Calculated properties

Calculations on a V_O center in tetragonal SeO2 (space group P4_2/mbc, tetragonal) (Wyckoff position 8h (0.06, 0.83, 0)) with r2SCAN+rVV10 with HSE06 band edges (remark: further charges may be stable; The perfect crystal gains by a distortion that a defect or a carrier set off in another calculation, so it is probably unstable at 0 K, and these numbers are for the undistorted form) yield a double donor level (+/2+) above E_v of 1.40 eV, a double donor level (+/2+) below E_c of 3.67 eV, a donor level (0/+) above E_v of 1.66 eV and a donor level (0/+) below E_c of 3.41 eV.

With HSE, we obtain for an I_Te center in tetragonal CsNaTe (space group P4/nmm, tetragonal) a donor level (0/+) above E_v of 2.84 eV and a donor level (0/+) below E_c of 0.06 eV.